Simulation summary

* TiAs₂S₆ [R3]: HSE06+D3 volume of the conventional unit cell (hexagonal axes) 659.8 Å³, number of atoms in the cell 27